First-principles data

Calculations on Sr7SiN6 (Pbcn) with a photodiode's simulation (drift-diffusion, with HSE06's gap and AMSET on r2SCAN's bands) yield a photodetector bandwidth of 4.14 GHz, a bandwidth × quantum efficiency of 4.14 GHz, a photocurrent density at saturation of 405.0 A/cm² and a quantum efficiency at a wavelength of 355 nm of 100 %.
With a photodiode's simulation (drift-diffusion, with HSE06's gap and carriers and r2SCAN's spectrum), we obtain for LaPtBr (#164) (wavelength: 530, thickness: 600, diameter: 10, bias: 0.5, gap: HSE06, bands: hse06) a photodetector bandwidth of 0.35 GHz, a quantum efficiency at a wavelength of 530 nm of 100 %, a bandwidth × quantum efficiency of 0.35 GHz and a photocurrent density at saturation of 41.6 A/cm².
With a photodiode's simulation (drift-diffusion, with HSE06's gap and carriers and r2SCAN's spectrum), we obtain for Tl2CeCu2Se4 (C2/m) (wavelength: 850, thickness: 1500, diameter: 30, bias: 3, gap: HSE06, bands: hse06) a photodetector bandwidth of 0.1752 GHz, a quantum efficiency at a wavelength of 850 nm of 96 %, a bandwidth × quantum efficiency of 0.17 GHz and a photocurrent density at saturation of 43.1 A/cm².